Simulation summary

Task: estimate the r2SCAN+rVV10 result for monoclinic dicopper tin trisulfide (anion: S).
Answer: energy change on hydrolysis to give H2S 0.07 eV per H₂O